Calculated properties

compound; symmetry; theory; result
tetragonal ZrAgAl intermetallic; I4mm; r2SCAN+SOC; unit-cell volume (6 atoms) 109.1 Å³
Cd2HgTe3; I-4m2; PET-OMAD-S (machine-learned potential); "cell volume V 412.6 Å³; number of formula units Z 2"
CaAl2Si2-type BaCd₂As₂; -; DFT (PBEsol); "volume of the unit cell 133.1 Å³; number of atoms in the cell 5"
tetragonal ordered HgSe₀.₂Te₀.₈; I4̄; PET-OMat-S+D3(BJ) (machine-learned potential); "volume of the unit cell 680.0 Å³; number of atoms in the cell 20"
orthorhombic PdSeS; Pca2₁; DFT (PBEsol); unit-cell volume (12 atoms) 241.6 Å³
hexagonal AlB₂ (aluminum boride); P6/mmm; DFT (r2SCAN); "unit cell volume 25.32 Å³; number of atoms in the cell 3; volume per atom 8.441 Å³"
monoclinic NiRh intermetallic; C2/m; DFT (r2SCAN); "cell volume V 99.36 Å³; number of formula units Z 4"
orthorhombic AgVO₂(IO₃)₂; Pccn; r2SCAN0; unit cell volume (192 atoms) 2680 Å³
monoclinic CoPt₃Ni₄ intermetallic; C2; EAM (force field); "volume of the conventional unit cell (16 atoms) 193.5 Å³; volume per atom 12.10 Å³"
cubic YRh₃Ga intermetallic; Pm3̄m; DFT (LDA); volume of the unit cell (Z = 1) 89.84 Å³
Heusler MgNi₂In; Fm3̄m; LAK; conventional cell volume (Z = 4) 239.1 Å³
monoclinic BaSb (barium antimonide); C2/m; DFT (r2SCAN); volume of the conventional unit cell (8 atoms) 322.6 Å³